Simulation summary

tetragonal dysprosium niobium oxide (DyNbO4) in I41/amd
functional: DFT-r2SCAN
volume of the unit cell: 348.5 Å³
number of formula units Z: 4
volume per atom: 14.52 Å³

beta-GaS in P63/mmc
functional: PET-OMATPES (a learned potential that was trained on r2SCAN), at its own relaxed structure and not DFT's
volume of the unit cell: 176.3 Å³
number of atoms in the cell: 8